Calculated properties

| crystal | space group | case | method | result |
|---|---|---|---|---|
| Zr3TiO8 | I-42m | - | an optimally tuned hybrid (PBE-based) | tuned fraction of short-range exact exchange 24.1 %; Wannier function spread (tuning orbital) 1.11 Å² |
| PbVS3 | Cmc21 | - | OFR2 | computed energy gap 0.20 eV |
| trigonal barium zincate (10-10) deposited on cubic boron arsenide (111)B | - | - | r2SCAN+rVV10 | work of separation per unit area 2.13 J m⁻²; shortest nearest-neighbor distance across the interface 1.23 angstrom; interface dipole barrier -3.13 eV |
| O8Si2Sr3Zn | C2/c, #15 | - | r2SCAN meta-GGA | computed energy gap 5.10 eV |
| S2Se3TeTi3 | P1, #1 | - | r2SCAN meta-GGA | electronic density of states near the Fermi level (within about 0.2 eV) 0.225 states/eV per atom |
| KP3 | I4/mcm, #140 | - | HSE06 hybrid DFT | computed minimum direct energy gap 1.409 eV |
| BaCrO6Sb | P312, #149 | - | r2SCAN+U | effective mass of electrons 17.00 m_0 |
| Be2PoTe | I-42d, #122 | - | HSE06+D3 | heat of formation -0.28 eV/atom |
| Ag5Ba2LaSe6 | C2/m, #12 | - | r2SCAN+rVV10 shifted to the HSE06 gap | principal refractive index at 589 nm (34° from a) 2.91; n (E ∥ b, λ = 589 nm) 2.95; RI at 589 nm (37° from the c axis) 2.99 |
| (10-10) Al4CO3Ti8 surface | P-3m1, #164 | terminated by 2 Al (out of Ti4Al2), with 4 Ti (out of Ti4Al2) and CO3 beneath | r2SCAN meta-GGA | specific surface energy 1.66 J m⁻² |
| Ni3Sb4Zr3 | I-43d, #220 | 600 K | r2SCAN meta-GGA | force from third-order IFCs as % of that from second-order IFCs at classical thermal displacements 23; four-phonon percentage of the total scattering rate of heat-carrying phonons 9; off-diagonal contribution to lattice thermal conductivity in percent 16 |
| (110) AgAu5Zn4 surface | P4/mmm, #123 | film thickness 4.3 Å | DFT-LDA | electron work function 4.52 eV |